Computed values

G0W0 from HSE06 run on CrO (Cmcm, no. 63), start: HSE06 finished: HSE06+G0W0 band gap = 3.54 eV, minimum spin-conserving direct band gap (HSE06+G0W0) = 4.29 eV, splitting between majority- and minority-spin conduction band edges in HSE06-based G0W0 = 0.00 eV, VBM exchange splitting ΔEex (G₀W₀/HSE06) = 0.00 eV
G0W0 from HSE06 run on Fe2MnLiO4 (P1, no. 1), start: HSE06 finished: HSE06+G0W0 band gap = 1.09 eV, minimum spin-conserving direct band gap (HSE06+G0W0) = 1.11 eV, splitting between majority- and minority-spin conduction band edges in HSE06-based G0W0 = 1.84 eV, VBM exchange splitting ΔEex (G₀W₀/HSE06) = 1.98 eV
G0W0 from HSE06 run on FeCdF4 (Cmmm, no. 65), start: HSE06 finished: HSE06+G0W0 band gap = 4.03 eV, minimum spin-conserving direct band gap (HSE06+G0W0) = 4.05 eV, splitting between majority- and minority-spin conduction band edges in HSE06-based G0W0 = 0.00 eV, VBM exchange splitting ΔEex (G₀W₀/HSE06) = 0.00 eV
G0W0 from HSE06 run on CrAsO4 (I4_1md, no. 109), start: HSE06 finished: HSE06+G0W0 band gap = 2.60 eV, minimum spin-conserving direct band gap (HSE06+G0W0) = 3.26 eV, splitting between majority- and minority-spin conduction band edges in HSE06-based G0W0 = 0.00 eV, VBM exchange splitting ΔEex (G₀W₀/HSE06) = 0.00 eV